{"compound": "Al2ZnGeN4", "space_group": "Pmn2_1", "system": "(100) slab", "method": "r2SCAN+rVV10", "surface energy σ [J m⁻²]": 2.43}
{"compound": "SnLaSe", "space_group": "I4/mmm", "system": "(100) slab, 6.3 Å thick layer", "method": "PET-OMAD-S (machine-learned potential)", "surface energy σ [J m⁻²]": 0.76}
{"compound": "Au2BaGeTe4", "space_group": "I222", "system": "(001) slab, outermost layer AuTe2, subsurface BaGe", "method": "r2SCAN+rVV10", "surface energy σ [J m⁻²]": 0.37}
{"compound": "Cr2ZnTe4", "space_group": "Fd-3m", "system": "(110) slab", "method": "DFT-r2SCAN", "surface energy σ [J m⁻²]": 0.57}
{"compound": "Ta5Pd", "space_group": "Cmmm", "system": "(010) surface, 13.5 Å film", "method": "DFT-PBEsol", "surface energy σ [J m⁻²]": 2.98}
{"compound": "V-phase AlSc2Si2", "system": "(211) slab", "method": "DFT-r2SCAN", "surface energy σ [J m⁻²]": 1.38}
{"compound": "NiCo3SiGe", "space_group": "Pmn2_1", "system": "(100) slab, 3.7 Å thick layer", "method": "DFT-PBEsol", "surface energy σ [J m⁻²]": 2.21}
{"compound": "Ho2PoS2", "space_group": "Immm", "system": "(001) surface", "method": "r2SCAN+rVV10", "remark": "may be polar", "surface energy σ [J m⁻²]": 1.19}
{"compound": "K2RbI3", "space_group": "P-3m1", "system": "(11-20) slab, 12.6 Å thick layer", "method": "DFT-PBEsol", "surface energy σ [J m⁻²]": 0.19}
{"compound": "Al2Cu2Ag3", "space_group": "R3m", "system": "(11-20) slab, 5.6 Å thick layer", "method": "DFT-PBEsol", "surface energy σ [J m⁻²]": 1.20}
{"compound": "Cr2V3", "space_group": "I4/mmm", "system": "(105) slab", "method": "DFT-r2SCAN", "surface energy σ [J m⁻²]": 2.75}
{"compound": "Ti4AuAsN2", "space_group": "P-6m2", "system": "(11-20) surface, 7.7 Å film", "method": "rev-vdW-DF2", "remark": "doubtful: it includes the strain energy of another functional's geometry", "surface energy σ [J m⁻²]": 1.98}